{"compound": "LaScIn4", "space_group": "P6/mmm, hexagonal", "method": "r²SCAN", "unit-cell volume [Å³]": 153.7, "number of formula units Z": 1}